Computed values

r²SCAN predicts that B₂GaNi₇ [#139] has an unscreened Drude plasma energy of 3.34 eV, a lowest principal unscreened plasma frequency of 2.68 eV, a lowest bulk plasmon energy of 18.30 eV, a plasmonic FOM (−Re ε/Im ε) at 633 nm of 0.26, an opaque-surface solar absorptance α_sol of 37 % and a visible light transmission (VLT) through a 10 nm film of 21 %.
r²SCAN predicts that HfRh3Ge2 [P63/mmc] has an unscreened Drude plasma energy of 3.95 eV, a lowest principal unscreened plasma frequency of 2.23 eV, a lowest bulk plasmon energy of 20.86 eV, an opaque-surface solar absorptance α_sol of 48 %, a visible light transmission (VLT) through a 10 nm film of 28 % and a hyperbolic window width of 0.00 eV.